DFT results

Calculations on Ba3MgTa2O9 [P-3m1] with MS2 yield a conventional cell volume of 203.8 Å³ and a number of formula units Z of 1. Calculations on MgHgO2 [R-3m] with r2SCAN yield a volume of the unit cell (hexagonal axes) of 160.0 Å³ and a number of atoms in the cell of 12. With vdW-DF3-opt2, we obtain for monoclinic scandium orthoarsenate [P21/c] a cell volume V (12 atoms) of 128.3 Å³. Calculations on rhombohedral I3 In1 Li1 [R-3] with optB88-vdW yield a cell volume V (hexagonal axes) of 1098 Å³ and a number of atoms in the cell of 30. Calculations on orthorhombic Al1 Cs2 F2 H3 [Amm2] with HSE06 yield a unit cell volume (Z = 2) of 330.8 Å³. Calculations on BaNbAs2 [P63/mmc] with r2SCAN yield a cell volume V of 195.8 Å³ and a number of atoms in the cell of 8. With HSE06, we obtain for tetragonal Pd1 Pt6 Ti1 [P4/mmm] a unit cell volume (8 atoms) of 119.6 Å³ and a volume per atom of 14.95 Å³. With r2SCAN, we obtain for MgNiSi2 [Cmcm] a conventional cell volume (Z = 4) of 221.4 Å³. With LDA+U, we obtain for tetragonal Ca1 O6 Pb1 Sr1 Ti1 [I-4] a unit-cell volume (Z = 2) of 252.1 Å³. With r2SCAN, we obtain for trigonal In1 O3 Si1 [P-31m] a unit-cell volume (Z = 2) of 133.4 Å³. With r2SCAN, we obtain for orthorhombic K2 Li1 Nb1 O4 [Cmc21] a unit-cell volume (32 atoms) of 546.2 Å³. Calculations on trigonal C6 Nb3 Ta2 Ti1 [P3m1] with PBEsol yield a volume of the unit cell of 129.8 Å³ and a number of atoms in the cell of 12. Calculations on Cs2K2TeO5 [P42/mnm] with r2SCAN yield a volume of the unit cell (Z = 4) of 810.8 Å³. Calculations on tetragonal F6 Mg1 V1 [I4/mmm] with PBEsol yield a volume of the unit cell (Z = 2) of 222.3 Å³. Calculations on trigonal Ga1 H1 P1 Rb1 [P3m1] with r²SCAN+D3(BJ) yield a unit cell volume of 83.59 Å³ and a number of formula units Z of 1. Calculations on rhombohedral Na3 Pu3 Se8 Sn1 [R-3m] with r²SCAN+rVV10 yield a unit cell volume (hexagonal axes) of 1233 Å³ and a number of atoms in the cell of 45.